Simulation summary

DFT (r2SCAN) run on orthorhombic Ca2PdP3 (Fmmm) finished: energy above hull = 115 meV/atom, cohesive energy = 4.03 eV/atom, states at Fermi level = 0.33 per eV per atom, unenhanced Sommerfeld coefficient = 4.74 mJ/(mol K²), density = 3.89 g/cm³
DFT (r2SCAN) run on SrCa2Ga2Si2 (Immm) finished: energy above hull = 0.0 meV/atom, cohesive energy = 3.61 eV/atom, states at Fermi level = 0.23 per eV per atom, unenhanced Sommerfeld coefficient = 3.85 mJ/(mol K²), density = 3.51 g/cm³
DFT (r2SCAN) run on amorphous Co63Ni23Hf14 (remark: a learned potential made the glass; some cells are partly ordered) finished: vibrational entropy at 300 K = 3.86 k_B per atom, zero-point energy = 33.7 meV/atom
DFT (r2SCAN) run on monoclinic NaHoP2O7 (P21/c) finished: vibrational entropy (50 K) = 18 J/(mol K), vibrational entropy (100 K) = 60 J/(mol K), vibrational entropy (200 K) = 141 J/(mol K), vibrational entropy (298 K) = 208 J/(mol K), vibrational entropy (600 K) = 356 J/(mol K), vibrational entropy (1000 K) = 484 J/(mol K)
PET-OMAD-S (machine-learned potential) run on β-Y2Si2O7 finished: mean linear thermal expansion coefficient at 300 K = 1.452 10⁻⁶/K, mean Grüneisen parameter at 300 K = 0.267, heat capacity at constant pressure at 300 K = 191.6 J/(mol K), entropy at 298.15 K = 188.0 J/(mol K); vs experiment: linear thermal expansion coefficient 3.88 10⁻⁶/K (β, ceramic, 298 to 1373 K)
DFT (r2SCAN) run on hexagonal SmAuSn (P63mc) (remark: 4f levels left out) finished: energy above hull = 34 meV/atom, states at Fermi level = 0.14 per eV per atom, unenhanced Sommerfeld coefficient = 0.96 mJ/(mol K²), density = 10.61 g/cm³, formation energy with spin-orbit coupling = -0.935 eV/atom
DFT (r2SCAN) run on tetragonal LaPd4Se2 (P42/mnm) finished: energy above hull = 71 meV/atom, cohesive energy = 4.46 eV/atom, states at Fermi level = 0.51 per eV per atom, unenhanced Sommerfeld coefficient = 8.40 mJ/(mol K²), density = 9.37 g/cm³
PBEsol+DMFT run on Co2Al3 (I4/mmm), at 4.5 GPa finished: electronic heat capacity coefficient γ = 18.130 mJ/(mol K²)